When In2GeS (Cm) is calculated with PET-OMat-S (machine-learned potential), the cell volume (8 atoms) is 236.0 Å³.
When Ti3Co5 (Cmmm) is calculated with GGA-PBEsol, the unit cell volume (Z = 2) is 188.8 Å³.